Tl2OsBr4Cl2 (#12) was studied in r²SCAN+rVV10, where its electrons per atom (filled shells, Tl 6s) equals 2.0, its band centre from the valence band top (filled shells, Tl 6s) equals -4.20 eV, its electrons per atom (filled shells, Tl 6p) equals 0.8, its electrons per atom (filled shells, Os 5d) equals 6.2, its band centre from the valence band top (filled shells, Os 5d) equals -3.33 eV and its electrons per atom (filled shells, Br 4p) equals 5.3.
Within DFT (PBEsol), InGa3NAs3 (Pm) (+2% biaxial strain in the (010) plane) (remark: without LO-TO splitting) is found to have a highest zone-center phonon of 511 cm⁻¹.
ScIn2SiO2 (#15) (under 1 GPa) was studied in DFT (PBEsol), where its density of states within about 0.4 eV of the Fermi level equals 0.289 states/eV per atom.
Zn2InGaO5 (#194) (T = 600 K) was studied in r2SCAN meta-GGA, where its lattice thermal conductivity within one 100 nm grain (a) equals 8.1 W/(m K), its lattice thermal conductivity within one 100 nm grain (b) equals 8.1 W/(m K) and its lattice thermal conductivity within one 100 nm grain (c) equals 3.1 W/(m K).
Within r²SCAN+rVV10, Sr8SnBi5 (#82) is found to have a magnetic moment of 0.00 μB per atom.
Y2ScAgN (#123) was studied in r2SCAN meta-GGA, where its states at the Fermi level equals 0.46 per eV per atom.
Ag2PdF8 (#12) was studied in HSE06 hybrid DFT, where its calculated band gap equals 2.10 eV.
A substitutionally disordered alloy of La0.875Y0.125VO3 (#14) was studied in r²SCAN+U, where its formation energy equals -3.26 eV per atom.